First-principles data

Al2PtPd8 (C2/m, monoclinic) / r2SCAN meta-GGA / R(450 nm) 59 % / R(550 nm) 64 % / R(633 nm) 66 % / R(650 nm) 66 %